Computed values

With r2SCAN+SOC, we obtain for a neutral Y vacancy (site 5 of 5) in LaY14Zr [P4/mmm] (32-atom cell, from the pure elements) (remark: doubtful: it includes the strain energy of another functional's geometry) a formation energy of 1.79 eV.

Calculations on trigonal Ti4Ge2CN [P-3m1] with DFT (r2SCAN) yield a color coordinate L* of 76, an a* value of 0.00, a CIELAB b* (+ yellow, − blue) of 3 and a metric chroma C*_ab of 3.

Calculations on trigonal Ba2Sr7 [P-31m] with DFT (r2SCAN) (remark: metallic, and in good metals electrons carry most of the heat) yield a bulk/shear modulus ratio of 1.75, a longitudinal wave speed c_L of 2.60 km/s, a v_t of 1.48 km/s, an average elastic wave velocity v_m of 1.65 km/s, a Debye temp. of 126 K and a κ_L,min of 0.20 W/mK.

Calculations on monoclinic Sc4SiAsS2 [P2/m] with DFT (r2SCAN) yield an ε_2 at 3 eV excluding the intraband (Drude) term of 9.0 and an ε_2 at 5 eV excluding the intraband (Drude) term of 6.7.

When Rh (Fm-3m) is measured, the bulk modulus is 270 GPa (fcc). Calculations on cubic rhodium [Fm-3m] with r2SCAN+rVV10 yield a bulk modulus B_0 of 295 GPa.

With DFT (r2SCAN), we obtain for orthorhombic BaAuIn2 [Cmcm] a mean ε2 over 800–2500 nm (interband only, no Drude term) of 29.

With DFT (r2SCAN), we obtain for Sr2Cu2Ag [Immm] a bare Drude plasma energy of 3.95 eV, a smallest eigenvalue of the unscreened plasma frequency tensor of 3.14 eV, a lowest plasmon energy ħω_pl of 7.20 eV, a plasmonic quality factor −ε_1/ε_2 at 633 nm of 0.95, a total solar absorptance of an opaque surface of 34 % and a luminous transmittance of a 10 nm thick film of 45 %.

With r2SCAN+rVV10, we obtain for hexagonal aluminum monoselenide [P63/mmc] (at T = 300 K) a median group velocity of heat-carrying phonons along the direction of highest thermal conductivity of 2.1 km/s and a κ-weighted median phonon lifetime for transport along the most conductive direction of 36 ps.

Calculations on triclinic NaPuSn2Cl8 [P-1] with r2SCAN+U yield a V_zz(Na) of 0.30 ×10²¹ V/m², an EFG asymmetry parameter η at the Na site of 0.95, an absolute value of the nuclear quadrupole coupling constant of sodium of 0.750 MHz, a highest Na NQR frequency of 0.428 MHz, a V_zz(Sn) of -10.8 ×10²¹ V/m² and an EFG asymmetry parameter η at the Sn site of 0.14.

With r2SCAN+rVV10, we obtain for I4/mmm Ba2ZrO4(001) on F-43m GaAs(110) a work of separation (WoS) of 0.559 J/m², a minimum atom–atom distance between film and substrate of 1.85 angstrom and an interface dipole of -2.51 eV.

Calculations on Co3AgCu4 [P2/m] with PET-OMat-S (machine-learned potential) yield a cell volume per atom of 12.3 Å³/atom.

Calculations on orthorhombic NbTaMo4 [Cmm2] with SevenNet-l3i5 (machine-learned potential) yield a heat of formation of -0.10 eV atom⁻¹.

Calculations on CdSe [P3221] with vdW-DF3-opt1 yield a highest zone-center phonon frequency of the computed cell of 200.9 cm-1.

With DFT (r2SCAN), we obtain for tetragonal Sc3MnCu2 [P4/mmm] a DOS at E_F of 0.59 per eV per atom.

Calculations on rhombohedral Mg2Pd4BiSb [R-3m] with DFT (r2SCAN) yield an ε_2 at 3 eV excluding the intraband (Drude) term of 13 and an ε_2 at 5 eV excluding the intraband (Drude) term of 6.2.

With r2SCAN+rVV10, we obtain for the cubic CdS (100)/tetragonal CdSnAs2 (100) heterojunction, fit 3 (remark: not checked against measurements) a valence band offset E_v(film) − E_v(substrate) of -1.44 eV and a conduction band offset E_c(film) − E_c(substrate) of 0.07 eV.

With a dielectric-dependent hybrid + SOC, we obtain for BaZrO3/PbZrO3 on PbZrO3(001) (remark: this method failed a lab check: barrier for electrons) a conduction band offset E_c(second layer) − E_c(first layer) of -0.748 eV.

Calculations on C15H15CuNO5 [P21] with hybrid DFT (HSE06) yield a calculated lowest direct bandgap of 3.45 eV.

With hybrid DFT (HSE06), we obtain for tetragonal Cu2CrSe4 [P-42m] a calculated monolayer band gap of 0.97 eV.

With DFT (r2SCAN), we obtain for tetragonal RbK2Zn2F7 [I4/mmm] (remark: without LO-TO splitting) a highest optical phonon frequency at Γ of 405 cm-1.

Calculations on hexagonal Zr10Ga3Sb3 [P-62m] with DFT (r2SCAN) yield an optical dielectric constant (real part, 633 nm) of 3.7 and an ε″(633 nm) of 22.

With PET-OMAD-S+D3(BJ) (machine-learned potential), we obtain for AlAsSiS [P3m1] (remark: doubtful: it relaxed to a cell whose proportions differ from the given one's by over 8%) a G_Hill of 25.08 GPa, a Hill-averaged Young's modulus of 62.38 GPa, an elastic stiffness c11 of 122.8 GPa, an elastic stiffness c12 of 27.17 GPa, an elastic stiffness c13 of 20.66 GPa and an elastic stiffness c33 of 38.88 GPa.

Calculations on monoclinic Rb2WCl4F2 [C2/m] with r2SCAN+U+rVV10 yield an absolute value of the spin moment μ_S at the W site (SOC included) of 0.85 Bohr magnetons.

Calculations on n-type conduction in monoclinic NaInCr2O8·2H2O [C2/m] with r2SCAN + SOC yield a Seebeck coefficient α for a doping density of 1e+18/cm³ at 900 K of -828 μV K⁻¹, a Seebeck coefficient α for a doping density of 1e+19/cm³ at 900 K of -630 μV K⁻¹, a Seebeck coefficient α for a doping density of 1e+20/cm³ at 900 K of -431 μV K⁻¹ and a Seebeck coefficient α for a doping density of 1e+21/cm³ at 900 K of -232 μV K⁻¹.

Calculations on InZnRhO4 [Imma] with MACE-MPA-0 (machine-learned potential) yield a heat of formation of -1.34 eV atom⁻¹.

With MACE-MPA-0 (machine-learned potential), we obtain for tetragonal V7Rh [I4/mmm] (biaxially strained by -2% in the (001) plane) an elastic strain energy of 10.69 meV per atom and an average in-plane stress (tensile positive) of -6.370 GPa.

With r2SCAN with HSE06 band edges, we obtain for an In atom occupying a Sn lattice site in monoclinic BaSn2O3 [C2/c] an unpaired electron number in the q = 0 state of 1 and an unpaired electron number in the q = -1 state of 0.00.

With revPBE+D3, we obtain for monoclinic tetrahydroxydiboron [P21/c] a lattice parameter a of 7.442 angstrom, a cell length b of 7.678 angstrom, a lattice constant c of 7.139 angstrom and a ∠(a, c) of 116.48 °.

Calculations on triclinic La2SiO4I2 [P-1] with r2SCAN+rVV10 yield an E_above_hull of 7 meV per atom, a cohesive energy of 6.14 eV atom⁻¹, a volumetric mass density of 5.17 g/cc and a formation enthalpy with spin-orbit coupling of -3.075 eV atom⁻¹.

Calculations on hexagonal titanium disulfide [P63mc] (under biaxial strain of +2.4% in the (0001) plane, other dimensions fixed) with r2SCAN+D3(BJ) yield a softest optical mode frequency at q = 0 (negative if unstable) of 26.82 cm-1.

Calculations on n-type conduction in rhombohedral K4PbF6 [R-3c] with HSE06 + SOC (remark: The electrons are so heavy that they may hop rather than move in bands, which the calculation assumes) yield a Seebeck coefficient α for a doping density of 1e+18/cm³ at 300 K of -788 μV K⁻¹, a Seebeck coefficient α for a doping density of 1e+19/cm³ at 300 K of -589 μV K⁻¹, a Seebeck coefficient α for a doping density of 1e+20/cm³ at 300 K of -390 μV K⁻¹ and a Seebeck coefficient α for a doping density of 1e+21/cm³ at 300 K of -188 μV K⁻¹.

With DFT (r2SCAN), we obtain for tetragonal Sc2Ir5SiB2(110) surface [P4/mbm] (terminated by a half-occupied layer of Si over ScIr2) a direction-averaged surface stress (tensile positive) of 3.3 N/m.